First-principles data

MnFeB6 (Cm) (double counting: fixed, bands: r2scan, kelvin: 600, wavelength: 5000) was studied in r2SCAN+DMFT at 600 K with a fixed double counting, paramagnetic, from the conductivity under 0.5 eV, where its DMFT plasma frequency from the optical conductivity below 0.5 eV equals 3.25 eV.